DFT results

At the r²SCAN level, LaMg2AuGa (I4mm) shows an optical absorption per unit volume of a small spherical particle in water between 400 and 700 nm of 21 μm²/μm³ and an optical absorption per unit volume of a small spherical particle in water between 700 and 1350 nm of 5.1 μm²/μm³.
At the PBEsol+DMFT level, iron(II) sulfide (FeS) (P4/nmm, tetragonal) (+2% uniaxial strain along [100]) shows a long-time d-shell moment in the paramagnet (maximum over sites) of 0.241 μ_B, a largest instantaneous d-electron local moment of 1.807 μ_B and a quasiparticle mass enhancement 1/Z of 1.441.
At the HSE06+SOC level, conduction-band electrons in O<sub>12</sub>S<sub>3</sub>ZnZr (R3c, rhombohedral) shows a 600 K Seebeck coefficient when doped to 1e+18 carriers per cubic centimeter of -752 uV/K, a 600 K Seebeck coefficient when doped to 1e+19 carriers per cubic centimeter of -553 uV/K, a 600 K Seebeck coefficient when doped to 1e+20 carriers per cubic centimeter of -354 uV/K and a 600 K Seebeck coefficient when doped to 1e+21 carriers per cubic centimeter of -152 uV/K.
According to r2SCAN with dielectric-dependent hybrid r2SCAN band edges, an a-Si<sub>3</sub>N<sub>4</sub>/4H-SiC(0001) gate stack (remark: this method missed its lab check) has a hole tunneling barrier of 0.56 eV and an internal photoemission threshold of 4.25 eV. Measurements on the interface of SiC with Si3N4 find a valence band offset of 0.6 eV (SiC's edge is the higher, film, 6H-SiC (0001) with graphene interlayer, XPS).
At the r²SCAN level, CaLaY<sub>2</sub>Fe intermetallic (P4/mmm, tetragonal) shows a calculated density of 4.19 g/cm3.
At the Boltzmann equation in PET-MAD, on a structure that the potential relaxed and DFT didn't level, BeSiO3 (Ibam) (temperature: 300) shows a MLIP-BTE ⟨κ<sub>lat</sub>⟩ at 300 K of 27.24 W/(m·K), a maximum directional lattice thermal conductivity κ<sub>lat</sub> at T = 300 K (BTE with MLIP force constants) of 32.01 W/(m·K), a κ<sub>L</sub> along the lowest-κ direction at 300 K (MLIP, BTE) of 22.27 W/(m·K), a lattice thermal conductivity anisotropy ratio κ<sub>max</sub>/κ<sub>min</sub> at 300 K (BTE, machine-learned potential) of 1.44, an isotopically pure mean κ<sub>L</sub> at 300 K (MLIP, BTE) of 27.34 W/(m·K) and a mean ratio of phonon linewidth to phonon frequency at 300 K from the Boltzmann equation with MLIP force constants of 0.84 %.
According to r²SCAN, SnFe3Ge2 (P6/mmm) (-1.5% uniaxial strain along [11-20]) has a wavenumber of the lowest-lying optical phonon at the Brillouin zone centre (negative if imaginary) of 67.54 cm^-1.
At the derived from AMSET without the carriers' screening of phonons (r2SCAN's bands fitted to HSE06's, with spin-orbit coupling), and from the phonons' Boltzmann equation (r2SCAN) level, yttrium gallium oxide (Y<sub>3</sub>GaO<sub>6</sub>) (Cmc2<sub>1</sub>, orthorhombic) shows a maximum n-type thermoelectric figure of merit at 900 K (κ<sub>L</sub> scaled from 300 K) of 0.0759.